First-principles data

| Compound | Symmetry | Method | Result |
|---|---|---|---|
| Ag2AuZn3 | R-3m | r2SCAN | unit cell volume (hexagonal axes) 287.1 Å³; number of formula units Z 3 |
| Al4As3Sb | P3m1 | GFN1-xTB (tight binding) | unit cell volume (8 atoms) 180.3 Å³ |
| Fe6CoSi | R3m | r2SCAN | unit cell volume (hexagonal axes, Z = 3) 272.2 Å³; volume per atom 11.34 Å³ |
| Hg3ZnSe4 | I-42m | SCAN+rVV10 | unit cell volume 431.9 Å³; number of formula units Z 2 |
| NiAs-type barium monoxide | - | HSE06 | unit cell volume 81.76 Å³; number of formula units Z 2 |
| V2CGe | P63/mmc | SevenNet-0 (machine-learned potential) | unit cell volume 95.50 Å³; number of atoms in the cell 8 |
| LaAu3Al2 | P6/mmm | PBE | unit cell volume 122.9 Å³; number of formula units Z 1 |
| AlIn2B3P3Sb3 | P31m | PBEsol | unit cell volume (Z = 1) 248.4 Å³ |
| Cs2PbBr2ClI | I4mm | PBEsol | unit cell volume 619.4 Å³; number of atoms in the cell 14 |
| Sn3Ge2Si3 | Cm | SG4 | unit cell volume 409.6 Å³; number of atoms in the cell 16; volume per atom 25.60 Å³ |
| Ta5WN6 | P-31m | SevenNet-l3i5 (machine-learned potential) | unit cell volume 129.8 Å³; number of formula units Z 1 |
| Cd2Zn3SSe4 | C2 | r2SCAN | unit cell volume 486.1 Å³; number of formula units Z 2 |
| Al2B3P4N | R3m | PET-OMAD-S (machine-learned potential) | unit cell volume (hexagonal axes, Z = 3) 401.7 Å³; volume per atom 13.39 Å³ |
| alpha-caesium chloride | Pm-3m | LDA | unit cell volume (2 atoms) 62.81 Å³ |
| Ba7ZnAs16S32 | P1 | HSEsol | unit cell volume (Z = 1) 1445 Å³ |
| MgIrGa | I4mm | r2SCAN | unit cell volume 90.78 Å³; number of atoms in the cell 6; volume per atom 15.13 Å³ |